First-principles data

With r2SCAN, we obtain for Zn5Rh6Si in Immm a density of electronic states at ε_F of 0.34 per eV per atom.

With r2SCAN, we obtain for Co21U2B6 in Fm-3m a density of electronic states at ε_F of 0.84 per eV per atom.

With r2SCAN+rVV10, we obtain for BiLa2S in R-3m a density of electronic states at ε_F of 0.51 per eV per atom.

Calculations on Ni9MnSb2 in P4/mmm with r2SCAN yield a density of electronic states at ε_F of 0.49 per eV per atom.

With r2SCAN+rVV10, we obtain for RhNbTe2 in P2_1/c a density of electronic states at ε_F of 0.32 per eV per atom.

With r2SCAN, we obtain for Mg14ScY in P4/mmm a density of electronic states at ε_F of 0.53 per eV per atom.

Calculations on Co3Cu3S8 in R-3m with r2SCAN yield a density of electronic states at ε_F of 0.51 per eV per atom.

With r2SCAN, we obtain for BiSn3Zn4Sr2 in P-4m2 a density of electronic states at ε_F of 0.22 per eV per atom.